| crystal | symmetry | case | functional | remark | result |
|---|---|---|---|---|---|
| strontium cobaltite | C2/c, No. 15 | - | r²SCAN+U | elastically unstable | elastic stiffness C44 -5.6 GPa; elastic stiffness C55 37.5 GPa; elastic stiffness C66 57.8 GPa; elastic stiffness C15 18.6 GPa; elastic stiffness C25 7.8 GPa; elastic stiffness C35 10.5 GPa |
| Bi2CoSbO8 | Cmmm | - | r²SCAN+U | - | largest sphere-integrated spin magnetic moment 2.57 μB |
| Ag₂Ga₂TeSe₃ | C2, No. 5 | Sr incorporated on the Ag sublattice (Sr_Ag) | r²SCAN+rVV10 with HSE06 band edges | - | (+/0) level relative to the valence band maximum 1.35 eV; (+/0) level's depth below the conduction band minimum 0.01 eV |
| vanadium dioxide | P-1, No. 2 | - | r²SCAN+U | - | elastic stiffness C45 17.2 GPa; elastic stiffness C46 -6.9 GPa; elastic stiffness C56 4.1 GPa |
| Ti₀.₇₅Ta₂.₂₅AlC₂ | P6₃/mmc, No. 194 | statistically disordered mixed crystal | DFT (r2SCAN) | - | formation enthalpy -0.73 eV atom⁻¹ |
| C3H5KN4O3S | P21/c | - | r²SCAN+rVV10 | - | calculated band gap energy E_g of the free-standing monolayer 4.79 eV |
| YCuMgTe₃ | P2₁/m, No. 11 | - | r²SCAN+SOC | The undoped crystal's own electrons and holes change the coefficient by 10 μV/K or more up to 10¹⁸ per cm³ at 600 K and up to 10¹⁹ at 900 K, and the second set's often at heavier doping and lower temperature too. Those values hang on the gap, and on giving electrons and holes the same relaxation time. r2SCAN usually makes a gap too narrow. HSE06 gives these bands a gap of 0.88 eV | Seebeck coefficient S (undoped, DOS scattering, 300 K) -166 uV/K; Seebeck coefficient S (undoped, DOS scattering, 600 K) -148 uV/K; Seebeck coefficient S (undoped, DOS scattering, 900 K) -115 uV/K |
| RbNaSn₂As₂ | P3m1, No. 156 | - | hybrid DFT (HSE06) | - | calculated band-gap energy 0.81 eV |
| tetragonal KN3 | I4/mcm | - | DFT (r2SCAN) | - | Pugh's ratio B/G 1.74; speed of longitudinal sound waves 4.57 km s⁻¹; transverse sound velocity 2.61 km s⁻¹; Debye velocity 2.90 km s⁻¹; Debye temp. 340 K; theoretical minimum κ_L 0.85 W/(m K) |
| TaNi₆Ga | P-6m2, No. 187 | neutral O at an interstitial site (Oᵢ), 24 atoms per supercell | hybrid DFT (HSE06) | - | density of states N(E) averaged over approximately E_F ± 0.4 eV 0.303 states/eV per atom |
| V₅Cu | Cmmm, No. 65 | - | DFT (r2SCAN) | - | density of states N(E) averaged over approximately E_F ± 0.2 eV 1.006 states/eV per atom |
| Ge₁₁Si₁₈As₃ | P1, No. 1 | - | DFT (r2SCAN) | - | orbital-resolved DOS at E_F for Ge 4s (eV⁻¹ per Ge atom) 0.069; orbital-resolved DOS at E_F for Ge 4p (eV⁻¹ per Ge atom) 0.13; orbital-resolved DOS at E_F for Si 3p (eV⁻¹ per Si atom) 0.14; orbital-resolved DOS at E_F for As 4s (eV⁻¹ per As atom) 0.17; orbital-resolved DOS at E_F for As 4p (eV⁻¹ per As atom) 0.13 |
| CoNi₄Cu₃ | Cmm2, No. 35 | - | PET-OMat-S (machine-learned potential) | - | formation enthalpy 0.05 eV atom⁻¹ |
| BiOSe | I4/mmm, No. 139 | - | r²SCAN+SOC | The undoped crystal's own electrons and holes change the coefficient by 10 μV/K or more up to 10¹⁹ per cm³ at 600 K and up to 10²⁰ at 900 K, and the second set's often at heavier doping and lower temperature too. Those values, of which some even have their sign reversed, hang on the gap, and on giving electrons and holes the same relaxation time. r2SCAN usually makes a gap too narrow. HSE06 gives these bands a gap of 0.86 eV | Seebeck coefficient S (undoped, DOS scattering, 300 K) -825 uV/K; Seebeck coefficient S (undoped, DOS scattering, 600 K) -441 uV/K; Seebeck coefficient S (undoped, DOS scattering, 900 K) -309 uV/K |
| SrCaZnP₂ | Cmc2₁, No. 36 | at 300 kelvin | DFT (r2SCAN) | - | wavenumber below which modes carry 50% of the heat in a polycrystal with 100 nm grains 62 cm⁻¹; wavenumber below which modes carry 90% of the heat in a polycrystal with 100 nm grains 177 cm⁻¹ |
| BiTiSe₂ | C2/c, No. 15 | - | DFT (r2SCAN) | - | average volume per atom 24.9 A^3/atom |